Calculated properties

Calculations on Co6AlSi in P4/mmm with DFT-r2SCAN yield a stiffness matrix element C11 of 382 GPa, a stiffness matrix element C12 of 77.5 GPa, a stiffness matrix element C13 of 166 GPa, a stiffness matrix element C33 of 288 GPa, a stiffness matrix element C44 of 150 GPa and a stiffness matrix element C66 of 61.1 GPa.